First-principles data

- trigonal Zn₄SSe₃ (space group P3m1): LDA unit cell volume 168.2 Å³, number of formula units Z 1
- InGaPSb (space group R3m): PBE unit cell volume (hexagonal axes) 340.9 Å³, number of atoms in the cell 12
- IrAl5 (space group Pmmm): PET-OMAD-S (machine-learned potential) unit cell volume (Z = 1) 89.50 Å³
- AsBi3Se2Te4 (space group Imm2): r²SCAN unit cell volume (Z = 2) 609.3 Å³, volume per atom 30.46 Å³
- cubic KI (space group Pm3̄m): PET-MAD-S 1.6+D3(BJ) (machine-learned potential) unit cell volume 75.88 Å³, number of formula units Z 1, volume per atom 37.94 Å³
- SiCP2 (space group P1): PBEsol unit cell volume 245.4 Å³, number of formula units Z 4
- Lu3Pt2CoBi3 (space group Imm2): PBE unit cell volume (18 atoms) 433.3 Å³, volume per atom 24.07 Å³
- tetragonal Ga₂Sc₄O (space group I4/mmm): r²SCAN unit cell volume 258.6 Å³, number of atoms in the cell 14
- monoclinic AuNi₂ (space group C2/m): PBE unit cell volume 161.3 Å³, number of atoms in the cell 12, volume per atom 13.44 Å³
- orthorhombic IrRu₃ (space group Pmm2): PBEsol unit cell volume (Z = 1) 53.99 Å³
- PdTe2 (space group Pa-3): PBEsol unit cell volume 283.9 Å³, number of formula units Z 4
- Hg3S2Te (space group P3m1): Stillinger-Weber (force field) unit cell volume 165.5 Å³, number of formula units Z 1
- Sn2S3Se (space group C2/m): CHGNet 0.3.0+D3(BJ) (machine-learned potential) unit cell volume 550.7 Å³, number of atoms in the cell 24
- monoclinic GaBa (space group C2/m): SOGGA11 (remark: doubtful) unit cell volume 366.9 Å³, number of atoms in the cell 8
- hexagonal YScO₃ (space group P6₃/mmc): PET-OMat-S+D3(BJ) (machine-learned potential) unit cell volume (Z = 2) 140.4 Å³, volume per atom 14.04 Å³
- tetragonal Hf₂Ca₃S₇ (space group I4/mmm): PET-OMat-S (machine-learned potential) unit cell volume 580.4 Å³, number of atoms in the cell 24, volume per atom 24.18 Å³